Calculated properties

compound  symmetry  case  method  remark  result
Co2B  I4/mcm  under biaxial strain of +2.4% in the (001) plane, other dimensions fixed  PBEsol  -  elastic strain energy 20.10 meV per atom; mean in-plane normal stress in the tension-positive convention 14.72 GPa
TiPt3S6Se2  P3m1  -  HSE06+D3(BJ)  -  ΔH_f -0.75 eV atom⁻¹
WAlSeS3  Amm2  -  PBEsol  -  mean atomic volume 19.3 Å³/atom
Hf2W3Mn  R-3m  -  MACE-MPA-0 (machine-learned potential)  -  lowest optical-branch frequency at the BZ center (negative for an imaginary mode) 105.7 cm-1
TiRhAu4  Cm  -  r2SCAN  -  shortest Ti–Rh distance 2.23 Å; d_NN(Au–Au) 2.77 Å
Ca2Pt2Bi3  C2/m  -  r2SCAN+rVV10  -  bulk modulus 71 GPa
Sm2HfS5  Pnma  -  r2SCAN shifted to the HSE06 gap  -  refractive index at 589 nm for light polarized along a 2.97; refractive index n along [010] at λ = 589 nm 3.06; n_c(589 nm) 2.96
ordered ferroelectric Hf0.5Zr0.5O2  -  P diffusing interstitially, q=-1  HSE06  -  migration energy barrier along the [0 0 1] direction 0.61 eV
Ca5IrAu2  Pbam  -  r2SCAN  -  ε″ (interband, 3 eV) 4.7; ε″ (interband, 5 eV) 4.6
Cs2CuAsO4  P21/m  -  r2SCAN  -  density-of-states mass of conduction electrons 0.64 m_0; effective density of states in the conduction band at 300 K 1.3e+19 cm⁻³; energy separation between the two lowest conduction bands 0.90 eV; m_h* 2.0 m_0; hole DOS effective mass 6.3 m_0; VB effective density of states at 300 K 4e+20 cm⁻³
YInTe3  R3m  -  HSE06  -  theoretical minimum direct energy gap 1.15 eV
NiMnTi2O6  R3  -  r2SCAN+U  -  F_vib including zero-point energy at 50 K 69 meV per atom; F_vib including zero-point energy at 100 K 68 meV per atom; F_vib including zero-point energy at 200 K 61 meV per atom; F_vib including zero-point energy at 298 K 47 meV per atom; F_vib including zero-point energy at 600 K -32 meV per atom; F_vib including zero-point energy at 1000 K -193 meV per atom
Ba4Y3LuO10  Cm  -1% biaxial strain in the (010) plane  r2SCAN  -  unit-cell parameter a 8.842 Å; length of lattice vector b 16.77 Å; lattice parameter c 6.156 Å; ρ 5.831 g/cm3; average nearest-neighbour interatomic distance 2.261 Å; distance from barium to the closest atom in its first coordination shell 2.642 Å
Sn2SiGe3Se12  P1  -  r2SCAN  -  ΔH_f -0.33 eV atom⁻¹
Ba2SrPuO6  P21/c  -  r2SCAN+U  -  theoretical electronic band gap 1.43 eV
Tm(NO3)3(100) slab  P21/c  O-terminated, with O and N beneath  r2SCAN+rVV10  4f levels left out  theoretical surface band gap 3.90 eV